Calculated properties

DFT-HSE06 run on Ba2BiAlO6 [Fm-3m] finished: energy of formation = -2.24 eV per atom
r2SCAN+rVV10 with independent particles and HSE06's gap, at long wavelengths run on Ca2SnS4 [Pnma] finished: long-wave birefringence by independent particles = 0.090, long-wave refractive index by independent particles = 2.14